Calculated properties

Calculations on Ga on the Hg site (Ga<sub>Hg</sub>) in monoclinic CdHg<sub>2</sub>S<sub>3</sub> [C2] (1 out of 8) with HSE06+D3(BJ) (remark: doubtful: it includes the strain energy of another functional's geometry) yield a ΔE<sub>sub</sub> of 0.2 eV. With r2SCAN, we obtain for Mg2PdGa [P63/mmc] a hyperbolic bandwidth of 0.50 eV and a mean imaginary part of the interband dielectric function from 800 to 2500 nm of 19. Calculations on tetragonal Y<sub>2</sub>ZrC<sub>3</sub> [I4/mmm] with TPSS yield a DOS within ~0.2 eV of E<sub>F</sub> of 0.620 states/eV per atom. With HSE06 with spin–orbit coupling, we obtain for free carriers (electrons) in trigonal RbAu<sub>3</sub>Se<sub>2</sub> [P-3m1] a Seebeck coefficient at 600 K and a carrier concentration of 1e+18 cm⁻³ of -519 μV K⁻¹, a Seebeck coefficient at 600 K and a carrier concentration of 1e+19 cm⁻³ of -322 μV K⁻¹, a Seebeck coefficient at 600 K and a carrier concentration of 1e+20 cm⁻³ of -147 μV K⁻¹ and a Seebeck coefficient at 600 K and a carrier concentration of 1e+21 cm⁻³ of -72 μV K⁻¹. Calculations on hexagonal beryllium sulfide (BeS) [P6<sub>3</sub>mc] (for T = 300 K) with r2SCAN yield a κ<sub>ph</sub> of 98 W m-1 K-1, an isotope-pure lattice thermal conductivity (LTC) of 100 W m-1 K-1, a lattice thermal conductivity including grain-boundary scattering (100 nm grains) of 41 W m-1 K-1, a lattice thermal diffusivity α<sub>L</sub> of 47 mm²/s, a C<sub>V</sub> of 2.08 MJ/(m³ K) and a heat-capacity-weighted anharmonic linewidth-to-frequency ratio in percent of 0.32. With r²SCAN with spin–orbit coupling, we obtain for electrons in rhombohedral LaOF [R-3m] a Seebeck coefficient at 600 K and a carrier concentration of 1e+18 cm⁻³ of -735 μV K⁻¹, a Seebeck coefficient at 600 K and a carrier concentration of 1e+19 cm⁻³ of -537 μV K⁻¹, a Seebeck coefficient at 600 K and a carrier concentration of 1e+20 cm⁻³ of -338 μV K⁻¹ and a Seebeck coefficient at 600 K and a carrier concentration of 1e+21 cm⁻³ of -142 μV K⁻¹. With r²SCAN+rVV10 with HSE06 band edges, we obtain for cubic NiMnSb(100) on top of hexagonal InN(11-20), lattice match 3 (remark: this method failed a lab check: a barrier's change between two metals on one substrate) an electron Schottky barrier of -0.563 eV and a hole Schottky barrier of 1.25 eV. Calculations on F on the Se site (F<sub>Se</sub>) in tetragonal ordered Mg<sub>0.4</sub>Zn<sub>0.6</sub>Se<sub>0.2</sub>S<sub>0.8</sub> [I-4m2] with HSE06 yield a transition level ε(+1/0) measured from the VBM of 2.60 eV, a transition level ε(+1/0) measured down from the CBM of 0.93 eV, a transition level ε(0/-1) measured from the VBM of 3.12 eV and a transition level ε(0/-1) measured down from the CBM of 0.41 eV.